At the r2SCAN+rVV10 level, triclinic C₁₇H₁₃N₃O₂S (space group P1̄) shows an electron effective mass mn* (density of states) of 5.1 m_0, an electron effective density of states (Nc) at 300 K of 2.9e+20 cm⁻³, an energy difference between the first and second conduction bands of 0.03 eV, an effective mass (holes) of 11 m_0, a mdh* of 9.7 m_0 and a hole effective density of states (Nv) at 300 K of 7.6e+20 cm⁻³.
At the DFT-r2SCAN level, orthorhombic TiBi₂O₅ (space group Pnma) shows an electron effective mass mn* (density of states) of 2.5 m_0, an electron effective density of states (Nc) at 300 K of 9.8e+19 cm⁻³, an energy difference between the first and second conduction bands of 0.06 eV, an effective mass (holes) of 1.8 m_0, a mdh* of 4.7 m_0 and a hole effective density of states (Nv) at 300 K of 2.6e+20 cm⁻³.
According to DFT-r2SCAN, rhombohedral PmNaS₂ (space group R3̄m) has an electron effective mass mn* (density of states) of 1.3 m_0, an electron effective density of states (Nc) at 300 K of 3.9e+19 cm⁻³, an energy difference between the first and second conduction bands of 2.58 eV, an effective mass (holes) of 1.4 m_0, a mdh* of 4.6 m_0 and a hole effective density of states (Nv) at 300 K of 2.5e+20 cm⁻³.
At the DFT-r2SCAN level, LaMo2O7F (space group P2/c) shows an electron effective mass mn* (density of states) of 6.0 m_0, an electron effective density of states (Nc) at 300 K of 3.7e+20 cm⁻³, an energy difference between the first and second conduction bands of 0.10 eV, an effective mass (holes) of 2.1 m_0, a mdh* of 5.2 m_0 and a hole effective density of states (Nv) at 300 K of 3e+20 cm⁻³.
At the r2SCAN+rVV10 level, triclinic C₁₆H₁₄Br₂S₂ (space group P1) shows an electron effective mass mn* (density of states) of 3.6 m_0, an electron effective density of states (Nc) at 300 K of 1.7e+20 cm⁻³, an energy difference between the first and second conduction bands of 0.03 eV, an effective mass (holes) of 3.7 m_0, a mdh* of 5.8 m_0 and a hole effective density of states (Nv) at 300 K of 3.5e+20 cm⁻³.
At the r2SCAN+rVV10 level, monoclinic C₈H₁₈N₂NiO₆ (space group P2₁) shows an electron effective mass mn* (density of states) of 11 m_0, an electron effective density of states (Nc) at 300 K of 8.7e+20 cm⁻³, a spacing of the two lowest conduction bands in the spin channel of the CBM of 0.00 eV, an E_CBM(opposite spin) − E_CBM of 0.95 eV, an effective mass (holes) of 17 m_0 and a mdh* of 6.7 m_0.
According to r2SCAN+U, rhombohedral NiTlP₃O₉ (space group R3) has an electron effective mass mn* (density of states) of 10 m_0, an electron effective density of states (Nc) at 300 K of 8.4e+20 cm⁻³, a spacing of the two lowest conduction bands in the spin channel of the CBM of 0.00 eV, an E_CBM(opposite spin) − E_CBM of 0.75 eV, an effective mass (holes) of 6.7 m_0 and a mdh* of 11 m_0.
At the DFT-r2SCAN level, monoclinic NpY₂K₂O₆ (space group C2/m) shows an electron effective mass mn* (density of states) of 10 m_0, an electron effective density of states (Nc) at 300 K of 8e+20 cm⁻³, a spacing of the two lowest conduction bands in the spin channel of the CBM of 0.04 eV, an effective mass (holes) of 25 m_0, a mdh* of 15 m_0 and a hole effective density of states (Nv) at 300 K of 1.4e+21 cm⁻³.
According to r2SCAN+rVV10, triclinic RhKH₂F₈ (space group P1̄) has an electron effective mass mn* (density of states) of 25 m_0, an electron effective density of states (Nc) at 300 K of 3.1e+21 cm⁻³, a spacing of the two lowest conduction bands in the spin channel of the CBM of 0.13 eV, an effective mass (holes) of 11 m_0, an in-plane hole mass of 22 m_0 and a mdh* of 14 m_0.
According to r2SCAN+U+rVV10, triclinic Mn(SO₄)₂·2H₂O (space group P1̄) has an electron effective mass mn* (density of states) of 6.5 m_0, an electron effective density of states (Nc) at 300 K of 4.2e+20 cm⁻³, a spacing of the two lowest conduction bands in the spin channel of the CBM of 0.00 eV, an E_CBM(opposite spin) − E_CBM of 0.83 eV, an effective mass (holes) of 9.4 m_0 and a mdh* of 7.9 m_0.
According to r2SCAN+U, monoclinic MoBa₂F₈ (space group C2/m) has an electron effective mass mn* (density of states) of 17 m_0, an electron effective density of states (Nc) at 300 K of 1.8e+21 cm⁻³, a spacing of the two lowest conduction bands in the spin channel of the CBM of 3.08 eV, an E_CBM(opposite spin) − E_CBM of 1.13 eV, an effective mass (holes) of 18 m_0 and a mdh* of 11 m_0.
According to r2SCAN+U, orthorhombic CrOHF (space group P2₁2₁2₁) has an electron effective mass mn* (density of states) of 10 m_0, an electron effective density of states (Nc) at 300 K of 8.2e+20 cm⁻³, a spacing of the two lowest conduction bands in the spin channel of the CBM of 0.27 eV, an effective mass (holes) of 11 m_0, a mdh* of 13 m_0 and a hole effective density of states (Nv) at 300 K of 1.2e+21 cm⁻³.
At the DFT-r2SCAN level, CaScH5 (space group C2/c) shows an electron effective mass mn* (density of states) of 3.4 m_0, an electron effective density of states (Nc) at 300 K of 1.5e+20 cm⁻³, an energy difference between the first and second conduction bands of 1.10 eV, an effective mass (holes) of 0.78 m_0, a mdh* of 0.77 m_0 and a hole effective density of states (Nv) at 300 K of 1.7e+19 cm⁻³.
According to r2SCAN+rVV10, monoclinic ThK₂Se₃ (space group C2/m) has an electron effective mass mn* (density of states) of 1.2 m_0, an electron effective density of states (Nc) at 300 K of 3.2e+19 cm⁻³, an energy difference between the first and second conduction bands of 0.20 eV, an effective mass (holes) of 3.8 m_0, a mdh* of 8.6 m_0 and a hole effective density of states (Nv) at 300 K of 6.3e+20 cm⁻³.
At the r2SCAN+U level, tetragonal CoAsO₄ (space group I4₁md) shows an electron effective mass mn* (density of states) of 0.87 m_0, an electron effective density of states (Nc) at 300 K of 2e+19 cm⁻³, an energy difference between the first and second conduction bands of 0.00 eV, an effective mass (holes) of 3.9 m_0, a mdh* of 5.7 m_0 and a hole effective density of states (Nv) at 300 K of 3.4e+20 cm⁻³.
According to r2SCAN+rVV10, monoclinic HoDyNa₂Te₄ (space group P2/m) has an electron effective mass mn* (density of states) of 1.2 m_0, an electron effective density of states (Nc) at 300 K of 3.2e+19 cm⁻³, an energy difference between the first and second conduction bands of 0.00 eV, an effective mass (holes) of 0.52 m_0, a mdh* of 0.98 m_0 and a hole effective density of states (Nv) at 300 K of 2.4e+19 cm⁻³.
According to r2SCAN+rVV10, trigonal LuNaP₂Se₆ (space group P3̄1c) has an electron effective mass mn* (density of states) of 4.4 m_0, an electron effective density of states (Nc) at 300 K of 2.3e+20 cm⁻³, an energy difference between the first and second conduction bands of 0.00 eV, an effective mass (holes) of 2.7 m_0, a mdh* of 6.9 m_0 and a hole effective density of states (Nv) at 300 K of 4.5e+20 cm⁻³.
According to r2SCAN+rVV10, AsSBr (space group P21/c) has an electron effective mass mn* (density of states) of 0.83 m_0, an electron effective density of states (Nc) at 300 K of 1.9e+19 cm⁻³, an energy difference between the first and second conduction bands of 0.05 eV, an effective mass (holes) of 2.4 m_0, a mdh* of 3.5 m_0 and a hole effective density of states (Nv) at 300 K of 1.6e+20 cm⁻³.
According to DFT-r2SCAN, Ag2PdF5 (space group C2/c) has an electron effective mass mn* (density of states) of 11 m_0, an electron effective density of states (Nc) at 300 K of 9.6e+20 cm⁻³, a spacing of the two lowest conduction bands in the spin channel of the CBM of 0.15 eV, an effective mass (holes) of 1.5 m_0, a mdh* of 6.8 m_0 and a hole effective density of states (Nv) at 300 K of 4.5e+20 cm⁻³.
At the DFT-r2SCAN level, NaLi2Bi (space group Fm-3m) shows an electron effective mass mn* (density of states) of 0.60 m_0, an electron effective density of states (Nc) at 300 K of 1.2e+19 cm⁻³, an energy difference between the first and second conduction bands of 1.85 eV, an effective mass (holes) of 0.37 m_0, a mdh* of 1.4 m_0 and a hole effective density of states (Nv) at 300 K of 4.2e+19 cm⁻³.
According to r2SCAN+U, monoclinic RuCoSrO₅ (space group C2/c) has an electron effective mass mn* (density of states) of 0.99 m_0, an electron effective density of states (Nc) at 300 K of 2.5e+19 cm⁻³, a spacing of the two lowest conduction bands in the spin channel of the CBM of 0.11 eV, an E_CBM(opposite spin) − E_CBM of 0.38 eV, an effective mass (holes) of 2.1 m_0 and a mdh* of 4.9 m_0.
According to r2SCAN+rVV10, hexagonal DyCsS₂ (space group P6₃/mmc) has an electron effective mass mn* (density of states) of 1.2 m_0, an electron effective density of states (Nc) at 300 K of 3.1e+19 cm⁻³, an energy difference between the first and second conduction bands of 0.34 eV, an effective mass (holes) of 1.2 m_0, a mdh* of 3.7 m_0 and a hole effective density of states (Nv) at 300 K of 1.8e+20 cm⁻³.
At the r2SCAN+rVV10 level, triclinic C₁₈H₁₄N₄O₂S (space group P1̄) shows an electron effective mass mn* (density of states) of 8.8 m_0, an electron effective density of states (Nc) at 300 K of 6.6e+20 cm⁻³, an energy difference between the first and second conduction bands of 0.07 eV, an effective mass (holes) of 5.8 m_0, a mdh* of 6.5 m_0 and a hole effective density of states (Nv) at 300 K of 4.2e+20 cm⁻³.
At the DFT-r2SCAN level, rhombohedral Ba₂BN₂Cl (space group R3̄m) shows an electron effective mass mn* (density of states) of 0.45 m_0, an electron effective density of states (Nc) at 300 K of 7.6e+18 cm⁻³, an energy difference between the first and second conduction bands of 1.38 eV, an effective mass (holes) of 5.5 m_0, a mdh* of 13 m_0 and a hole effective density of states (Nv) at 300 K of 1.1e+21 cm⁻³.
According to DFT-r2SCAN, K2EuNb5O15 (space group Pbam) has an electron effective mass mn* (density of states) of 12 m_0, an electron effective density of states (Nc) at 300 K of 9.8e+20 cm⁻³, a spacing of the two lowest conduction bands in the spin channel of the CBM of 0.00 eV, an E_CBM(opposite spin) − E_CBM of 1.73 eV, an effective mass (holes) of 5.7 m_0 and a mdh* of 7.2 m_0.
At the DFT-r2SCAN level, monoclinic SnLa₂F₈ (space group C2/m) shows an electron effective mass mn* (density of states) of 3.2 m_0, an electron effective density of states (Nc) at 300 K of 1.4e+20 cm⁻³, an energy difference between the first and second conduction bands of 0.12 eV, an effective mass (holes) of 4.7 m_0, a mdh* of 9.9 m_0 and a hole effective density of states (Nv) at 300 K of 7.8e+20 cm⁻³.
According to r2SCAN+U, monoclinic KCe(SO₄)₂·H₂O (space group P2₁/c) has an electron effective mass mn* (density of states) of 42 m_0, an electron effective density of states (Nc) at 300 K of 6.9e+21 cm⁻³, a spacing of the two lowest conduction bands in the spin channel of the CBM of 0.00 eV, an E_CBM(opposite spin) − E_CBM of 0.88 eV, a mdh* of 22 m_0 and a hole effective density of states (Nv) at 300 K of 2.6e+21 cm⁻³.
According to DFT-r2SCAN, epsilon-VO₅P (space group Cc) has an electron effective mass mn* (density of states) of 2.9 m_0, an electron effective density of states (Nc) at 300 K of 1.3e+20 cm⁻³, an energy difference between the first and second conduction bands of 0.08 eV, an effective mass (holes) of 3.0 m_0, a mdh* of 5.8 m_0 and a hole effective density of states (Nv) at 300 K of 3.5e+20 cm⁻³.
At the r2SCAN+rVV10 level, orthorhombic GaLiCs₂As₂ (space group Ibam) shows an electron effective mass mn* (density of states) of 1.5 m_0, an electron effective density of states (Nc) at 300 K of 4.7e+19 cm⁻³, an energy difference between the first and second conduction bands of 0.06 eV, an effective mass (holes) of 0.97 m_0, a mdh* of 1.5 m_0 and a hole effective density of states (Nv) at 300 K of 4.7e+19 cm⁻³.
According to DFT-r2SCAN, orthorhombic FeNa₂Se₂ (space group Ibam) has an electron effective mass mn* (density of states) of 7.0 m_0, an electron effective density of states (Nc) at 300 K of 4.6e+20 cm⁻³, a spacing of the two lowest conduction bands in the spin channel of the CBM of 0.01 eV, an effective mass (holes) of 7.1 m_0, a mdh* of 12 m_0 and a hole effective density of states (Nv) at 300 K of 1.1e+21 cm⁻³.
According to DFT-r2SCAN, rhombohedral Tc₂SrO₈ (space group R3̄) has an electron effective mass mn* (density of states) of 6.4 m_0, an electron effective density of states (Nc) at 300 K of 4.1e+20 cm⁻³, an energy difference between the first and second conduction bands of 0.12 eV, an effective mass (holes) of 9.0 m_0, a mdh* of 22 m_0 and a hole effective density of states (Nv) at 300 K of 2.6e+21 cm⁻³.
According to DFT-r2SCAN, La2Ag2O2SeS (space group P4mm) has an electron effective mass mn* (density of states) of 0.35 m_0, an electron effective density of states (Nc) at 300 K of 5.1e+18 cm⁻³, an energy difference between the first and second conduction bands of 1.17 eV, an effective mass (holes) of 0.78 m_0, a mdh* of 1.6 m_0 and a hole effective density of states (Nv) at 300 K of 5.2e+19 cm⁻³.